Crystal	Space group	Case	Method	Electronic heat capacity coefficient γ [mJ/(mol K²)]
TiIr2 (010) surface	Cmmm, no. 65	5.9 Å film	PBEsol+DMFT	6.666
Zr2Ti2CN3	R3m	-	PBEsol+DMFT	7.296
Ni2W2Si3Ge	P4mm, no. 99	-	PBEsol+DMFT	14.608
1T-VTe2	P-3m1, no. 164	+1% uniaxial strain along [0001], other dimensions held	PBEsol+DMFT	15.555
Co4PdMn	Cm, no. 8	-	PBEsol+DMFT	68.46
Ni3Cu	Imm2	-	PBEsol+DMFT	63.56
Ti2WMoS2Se6	Pmm2, no. 25	+1% biaxial strain in the (010) plane	PBEsol+DMFT	17.70
anti-CdI2-type Ti2O	P-3m1	-	PBEsol+DMFT	3.030
MnFe2Ni	I4/mmm, no. 139	-	PBEsol+DMFT	60.04
NbV5N3	Cm, no. 8	-	PBEsol+DMFT	14.661
Nb6As5P	P-62m, no. 189	-	PBEsol+DMFT	5.05
AgCuO2	P21/c, no. 14	-	PBEsol+DMFT	4.160